{"compound": "monoclinic ZnCa2SrF8", "space_group": "P2/m, #10", "method": "r2SCAN shifted to the HSE06 gap", "energy at which direct absorption first reaches 1 per micrometre [eV]": 8.37, "calculated offset of the absorption onset above the band gap [eV]": 0.62, "energy at which direct absorption first reaches 10 per micrometre [eV]": 8.83, "absorption coefficient at 589 nm from direct transitions [per μm]": 0.00, "ideal solar cell efficiency for a 0.5 μm thick absorber with direct absorption only [%]": 0.0}
{"compound": "Sc2PtCuGa4", "space_group": "Amm2", "method": "r²SCAN", "electron occupation of the 3d subshell per scandium atom": 1.9, "centroid of the occupied Sc 3d PDOS (EF = 0) [eV]": -2.18, "electron occupation of the 5d subshell per platinum atom": 8.9, "centroid of the occupied Pt 5d PDOS (EF = 0) [eV]": -4.20, "electron occupation of the 3d subshell per copper atom": 9.6, "centroid of the occupied Cu 3d PDOS (EF = 0) [eV]": -3.78}
{"compound": "rhombohedral AgBa2P", "space_group": "R3m, #160", "method": "GGA-PBEsol", "lowest zone-centre optic mode frequency (negative when imaginary) [cm⁻¹]": 57.95}
{"compound": "tetragonal SnNbTiHf", "space_group": "P4mm, #99", "method": "r²SCAN", "bulk modulus K [GPa]": 126}
{"compound": "rhombohedral Cu8MgY3", "space_group": "R3m, #160", "method": "r²SCAN", "spectral width of the hyperbolic regime [eV]": 0.00, "mean imaginary part of the interband dielectric function from 800 to 2500 nm": 46}
{"compound": "orthorhombic Ca3IBr5", "space_group": "Cmmm, #65", "method": "r2SCAN+rVV10", "average volume of calcium atoms by Bader partitioning [Å3]": 14.0, "average volume of iodine atoms by Bader partitioning [Å3]": 52.2, "average volume of bromine atoms by Bader partitioning [Å3]": 42.8}
{"compound": "hexagonal Co3LuB2", "space_group": "P6/mmm, #191", "method": "r²SCAN", "⟨q_Bader⟩(Lu) [e]": 1.60, "⟨q_Bader⟩(Co) [e]": -0.22, "⟨q_Bader⟩(B) [e]": -0.47}
{"compound": "trigonal Sn2HfCa3N6", "space_group": "P-3m1, #164", "system": "(01-13) face", "method": "r2SCAN+rVV10", "surface energy γ [J m-2]": 1.4}
{"compound": "monoclinic MnCaBaF7", "space_group": "P21/c, #14", "method": "HSE", "calculated direct gap Eg^dir [eV]": 3.91}
{"compound": "triclinic TaCuO3F", "space_group": "P-1, #2", "method": "r2SCAN+U", "ΔE_hull [meV atom⁻¹]": 36, "mass density [g/cm3]": 6.90, "formation energy with SOC [eV atom⁻¹]": -2.474}
{"compound": "trigonal Rh2SrP2", "space_group": "P3221, #154", "method": "r2SCAN shifted to the HSE06 gap", "calculated offset of the absorption onset above the band gap [eV]": 0.17, "energy at which direct absorption first reaches 10 per micrometre [eV]": 0.69, "absorption coefficient at 589 nm from direct transitions [per μm]": 71, "ideal solar cell efficiency for a 0.5 μm thick absorber with direct absorption only [%]": 10.1}
{"compound": "monoclinic Ca2O5S", "space_group": "C2/m, #12", "method": "r²SCAN", "remark": "has imaginary modes", "phonon ω_min (imaginary modes negative) [cm⁻¹]": -41, "maximum phonon wavenumber [cm⁻¹]": 1238, "frequency of the uppermost LO branch as q → 0 [cm⁻¹]": 1238}
{"compound": "monoclinic In3Tl2P3S3", "space_group": "Pm, #6", "method": "PET-OMAD-S+D3(BJ) (machine-learned potential)", "lowest zone-centre optic mode frequency (negative when imaginary) [cm⁻¹]": 26.73}
{"compound": "LiTiRhSn", "space_group": "F-43m", "method": "GGA-PBEsol", "polycrystalline shear modulus in the Voigt-Reuss-Hill approximation [GPa]": 67.18, "VRH Young's modulus [GPa]": 173.9, "elastic stiffness c11 [GPa]": 197.2, "elastic stiffness c12 [GPa]": 113.1, "elastic stiffness c44 [GPa]": 91.93}
{"compound": "orthorhombic Al2MnPu", "space_group": "Cmcm, #63", "method": "r²SCAN", "bulk modulus K [GPa]": 74}
{"compound": "rhombohedral HgY2I2", "space_group": "R-3m, #166", "method": "r2SCAN+rVV10", "cell volume per atom [Å³ per atom]": 33}